Simulation summary

crystal  space group  method  total spin moment per formula unit [μB]
Pd-Hg-Al compound Pd6HgAl  P4/mmm  DFT-r2SCAN  0.00
La4Mo3O12  P-1  r²SCAN+U  0.00
magnesium cadmium arsenide (Mg2CdAs2)  Ibca  DFT-r2SCAN  0.00
Th2ScBi2Se  P-3m1  r²SCAN+rVV10  0.00
CaAlAcO4  I4mm  DFT-r2SCAN  0.00
titanium niobium nitride (Ti5Nb3N10)  Amm2  DFT-r2SCAN  0.00
lithium europium copper antimonide (LiEu2CuSb2)  Pmmn  DFT-r2SCAN  14.00
TiCoGe  P-62m  DFT-r2SCAN  0.40